Calculated properties

- hafnium zirconium molybdenum oxide HfZrMo2O8 (space group C222): HSE06 (remark: another spin order may be lower) net moment m per formula unit 4.00 μ_B
- Ti4AgGa7Al4 (space group Immm): r2SCAN net moment 0.00 μB/formula unit
- potassium cobalt tin oxide KCoSnO4 (space group P2/c): r2SCAN+U magnetic moment 0.00 μB/formula unit
- potassium telluride KTe4 (space group R-3): r2SCAN+rVV10 total spin moment 0.00 μB per formula unit
- dibarium nitride (Ba2N) (space group R-3m): rev-vdW-DF2 magnetic moment 0.00 μB per formula unit
- lithium orthotantalate (Li3TaO4) (space group I-42m): r2SCAN total spin moment 0.00 μB/formula unit
- cesium chromium fluoride Cs2CrF6 (space group Fm-3m): HSE06 total magnetic moment per formula unit 2.00 μB
- AlAg2Te2I (space group I-4m2): r2SCANh total magnetic moment per formula unit 0.00 μB
- (C6H2O2Cl2)(Cl2) (space group P-1): r2SCAN+D4 magnetic moment 0.00 μB/formula unit
- lanthanum iridium aluminum silicide LaIr2AlSi (space group P4/nmm): PBE net moment 0.00 μB/formula unit
- actinium thallium germanide AcTlGe (space group Imma): r2SCAN total magnetic moment 0.00 μB per formula unit
- Fe-Mo-Co compound FeMoCo16 (space group C2/m): HISS (remark: another spin order may be lower) net magnetic moment 34.11 μB/formula unit
- Zr2HfTe3S2 (space group R-3m): r2SCAN magnetic moment per formula unit 0.00 μB
- Fe-Co-Pt compound Fe3Co3Pt2 (space group P4mm): PBEsol (remark: another spin order may be lower) net moment 13.88 μB/formula unit
- potassium copper telluride KCuTe2 (space group P4/nmm): r2SCAN+rVV10 total magnetic moment 0.00 μB per formula unit
- titanium nickel silicide TiNi3Si2 (space group C2/m): r2SCAN magnetic moment 0.00 μB per formula unit